First-principles data

formula	symmetry	theory	result
SrTiB4	No. 191	MACE-MPA-0 (machine-learned potential)	volume of the unit cell (6 atoms) 63.55 Å³
Cu3In2Bi	No. 38	DFT (r2SCAN)	volume of the unit cell (Z = 2) 235.9 Å³; volume per atom 19.66 Å³
Li5Co3O8	No. 22	r²SCAN+U	volume of the unit cell (64 atoms) 504.3 Å³; volume per atom 7.880 Å³
Pb2SnHf3O9	Cmmm	DFT-PBEsol	volume of the unit cell (30 atoms) 414.5 Å³